DFT results

Ba₄Sb₃ [I-43d] | r2SCAN+rVV10 | real part of the dielectric constant at a wavelength of 633 nm 13 | imaginary permittivity ε″ at 633 nm 4.8
Ti3Si [Pm-3m] | r²SCAN | real part of the dielectric constant at a wavelength of 633 nm 1.3 | imaginary permittivity ε″ at 633 nm 17
Tl₄TeSe₄ [C2/m] | r2SCAN+rVV10 | real part of the dielectric constant at a wavelength of 633 nm 18 | imaginary permittivity ε″ at 633 nm 25
Pt₆VZr [P4/mmm] | r²SCAN | real part of the dielectric constant at a wavelength of 633 nm 14 | imaginary permittivity ε″ at 633 nm 36
Al₂Zn₂Li₅ [P-3m1] | r²SCAN | real part of the dielectric constant at a wavelength of 633 nm -5.0 | imaginary permittivity ε″ at 633 nm 5.7
Hf₄Sc₃N₈ [C2/m] | r²SCAN | real part of the dielectric constant at a wavelength of 633 nm 6.0 | imaginary permittivity ε″ at 633 nm 1.0
CoFe₂Ti₃ [P4/mmm] | r²SCAN | real part of the dielectric constant at a wavelength of 633 nm 8.1 | imaginary permittivity ε″ at 633 nm 28
RhCr₂V₃ [P4/mmm] | r²SCAN | real part of the dielectric constant at a wavelength of 633 nm 9.3 | imaginary permittivity ε″ at 633 nm 32
Ti₈CuN₄ [C2/m] | r²SCAN | real part of the dielectric constant at a wavelength of 633 nm 1.5 | imaginary permittivity ε″ at 633 nm 17
InPd₂Y₂ [C2/c] | r²SCAN | real part of the dielectric constant at a wavelength of 633 nm -8.2 | imaginary permittivity ε″ at 633 nm 14
GaNiCoNb [F-43m] | r²SCAN | real part of the dielectric constant at a wavelength of 633 nm 9.0 | imaginary permittivity ε″ at 633 nm 18
Ir₄Y₂Ge₃Si [P-4m2] | r²SCAN | real part of the dielectric constant at a wavelength of 633 nm -0.29 | imaginary permittivity ε″ at 633 nm 16
Rh₂Mg₉Ca [I4₁/amd] | r²SCAN | real part of the dielectric constant at a wavelength of 633 nm -12 | imaginary permittivity ε″ at 633 nm 15
BiZrHf [I4mm] | r²SCAN | real part of the dielectric constant at a wavelength of 633 nm 11 | imaginary permittivity ε″ at 633 nm 25
WPd12Zn3 [P4/mmm] | r²SCAN | real part of the dielectric constant at a wavelength of 633 nm -13 | imaginary permittivity ε″ at 633 nm 24
BiCa₄AsN [I4mm] | r2SCAN+rVV10 | real part of the dielectric constant at a wavelength of 633 nm 3.3 | imaginary permittivity ε″ at 633 nm 0.37